Calculated properties

When a-Cu–Ni–Zr–B (43 at.% Cu, 16 at.% Ni, 11 at.% Zr and 30 at.% B) is calculated with r²SCAN (remark: a learned potential made the glass), the Fermi-level density of states is 0.37 per eV per atom and the bare electronic specific heat coefficient is 1.06 ×10⁻⁴ k_B/K per atom.
When Cu0.64La0.23Ti0.13 metallic glass is calculated with r²SCAN (remark: a learned potential made the glass), the Fermi-level density of states is 0.73 per eV per atom and the bare electronic specific heat coefficient is 2.0 ×10⁻⁴ k_B/K per atom.